| Compound | Symmetry | Theory | Lowest optical phonon at the zone centre (negative if imaginary) [cm⁻¹] |
|---|---|---|---|
| InAuTe4 | C2/m | PET-OMat-S (machine-learned potential) | 37.35 |